DFT results

We ran rVV10 on monoclinic ClI2KSn [P2_1/m] and found that its mean distance from the Cl site to its first shell of neighbours is 2.565 Å.